DFT results

Compound  Symmetry  Method  Result
rhombohedral CsAsF6 (cesium hexafluoroarsenate)  R-3, no. 148  PET-MAD-S 1.6 (machine-learned potential)  unit cell volume (hexagonal axes, Z = 3) 404.4 Å³
orthorhombic Cl8F3HLa4  Imm2, no. 44  SevenNet-0+D3(BJ) (machine-learned potential)  unit cell volume 740.7 Å³; number of atoms in the cell 32